| compound | symmetry | method | energy above hull [meV/atom] | cohesive energy [eV/atom] | states at Fermi level [per eV per atom] | unenhanced Sommerfeld coefficient [mJ/(mol K²)] | density [g/cm³] |
|---|---|---|---|---|---|---|---|
| K3AgCu2Br8 | P-3m1 | r²SCAN+rVV10 | 61 | 2.89 | 0.35 | 11.5 | 3.88 |
| SrYSi2 | Amm2 | r2SCAN meta-GGA | 103 | 4.43 | 0.43 | 4.08 | 3.94 |
| η-carbide-type Zr3Zn3O | - | r2SCAN meta-GGA | 14 | 4.55 | 0.60 | 9.80 | 7.32 |
| InAlRuO6 | P-31c | r2SCAN meta-GGA | 50 | 5.05 | 0.32 | 6.84 | 5.79 |